First-principles data

formula; space group; system; functional; result
Ga2Al5As2Sb5; R3m; +1.2% uniaxial strain along [0001]; GGA-PBEsol; softest optical mode frequency at q = 0 (negative if unstable) 28.79 cm⁻¹
TiAgB; Cmcm; +2.4% biaxial strain in the (100) plane; MACE-MPA-0 (machine-learned potential); softest optical mode frequency at q = 0 (negative if unstable) 101.1 cm⁻¹
orthorhombic CdAlNO; Pmc21; lattice parameters set to ZnAlNO values; GGA-PBEsol; "softest optical mode frequency at q = 0 (negative if unstable) 68.90 cm⁻¹; average high-frequency dielectric constant 4.936; long-wavelength index of refraction (isotropic average) 2.222"
monoclinic Y4HfZrN6; C2/m; -1.2% (001) biaxial strain; r2SCAN meta-GGA; softest optical mode frequency at q = 0 (negative if unstable) 126.7 cm⁻¹
tetragonal InSn3; I4/mmm; -; MACE-MPA-0 (machine-learned potential); softest optical mode frequency at q = 0 (negative if unstable) 33.88 cm⁻¹
tetragonal CdHg3Te4; I-42m; -; PET-OMat-S (machine-learned potential); softest optical mode frequency at q = 0 (negative if unstable) 25.18 cm⁻¹
monoclinic indium oxide; C2/m; +3% strain applied along the [100] axis; r2SCAN meta-GGA; softest optical mode frequency at q = 0 (negative if unstable) 50.89 cm⁻¹
orthorhombic fluorine; Cmce; pressurized to 1 GPa; rVV10; softest optical mode frequency at q = 0 (negative if unstable) 48.19 cm⁻¹
rhombohedral SnBiSe3; R-3; -; rVV10; softest optical mode frequency at q = 0 (negative if unstable) 28.10 cm⁻¹
cubic CdHe2TiF6; Fm-3m; -; r2SCAN meta-GGA; "softest optical mode frequency at q = 0 (negative if unstable) 39.68 cm⁻¹; average high-frequency dielectric constant 2.285; long-wavelength index of refraction (isotropic average) 1.512; extraordinary minus ordinary refractive index 0.000"
cubic LiMgRhH6; F-43m; -; MACE-MPA-0 (machine-learned potential); softest optical mode frequency at q = 0 (negative if unstable) -81.89 cm⁻¹
monoclinic TiTa4Mo; C2/m; -0.75% strain applied along the [100] axis; EAM (force field); softest optical mode frequency at q = 0 (negative if unstable) 79.66 cm⁻¹
ThOHI; R-3m; -; r²SCAN+D3(BJ); softest optical mode frequency at q = 0 (negative if unstable) 49.00 cm⁻¹
tetragonal LaAu2GeSi; I4mm; -; SevenNet-l3i5 (machine-learned potential); softest optical mode frequency at q = 0 (negative if unstable) 28.35 cm⁻¹
tetragonal CaAl2Te4; P4/nbm; -; SevenNet-l3i5 (machine-learned potential); softest optical mode frequency at q = 0 (negative if unstable) 40.81 cm⁻¹
orthorhombic Ge2Se3S; Fmm2; -; r2SCAN meta-GGA; softest optical mode frequency at q = 0 (negative if unstable) -89.53 cm⁻¹
orthorhombic Ga2AlNP2; Imm2; pressurized to 8 GPa; r2SCAN meta-GGA; "softest optical mode frequency at q = 0 (negative if unstable) 90.80 cm⁻¹; isotropic average of the lattice thermal conductivity tensor at room temperature 44.47 W/(m·K); κl,avg (300 K, no isotope scattering) 45.82 W/(m·K)"
LuBiO3; R-3; -; r2SCAN meta-GGA; "softest optical mode frequency at q = 0 (negative if unstable) 97.96 cm⁻¹; average high-frequency dielectric constant 5.065; long-wavelength index of refraction (isotropic average) 2.251; extraordinary minus ordinary refractive index -0.060"
NiC2N2SeS; Cm; +3% uniaxial strain along [010]; rVV10; softest optical mode frequency at q = 0 (negative if unstable) 101.6 cm⁻¹
tetragonal oxygen difluoride; I41/amd; pressurized to 0.5 GPa; PET-OMat-S+D3(BJ) (machine-learned potential); softest optical mode frequency at q = 0 (negative if unstable) -27.61 cm⁻¹
stannite Ag2CdSnSe4; -; +3% (110) biaxial strain; PET-OMat-S (machine-learned potential); softest optical mode frequency at q = 0 (negative if unstable) 31.88 cm⁻¹
hexagonal HfTa2V3N6; P-6m2; -; PET-OMat-S (machine-learned potential); softest optical mode frequency at q = 0 (negative if unstable) 64.98 cm⁻¹
orthorhombic BaSrO4; Cmmm; +1% (100) biaxial strain; GGA-PBEsol; "softest optical mode frequency at q = 0 (negative if unstable) -119.7 cm⁻¹; average high-frequency dielectric constant 3.508; long-wavelength index of refraction (isotropic average) 1.873"
rhombohedral Sn2Ge3SiN8; R3m; -; r2SCAN meta-GGA; "softest optical mode frequency at q = 0 (negative if unstable) 121.4 cm⁻¹; isotropic average of the lattice thermal conductivity tensor at room temperature 13.76 W/(m·K); lattice thermal conductivity perpendicular to the c axis at room temperature 13.59 W/(m·K); κl,avg (300 K, no isotope scattering) 14.13 W/(m·K)"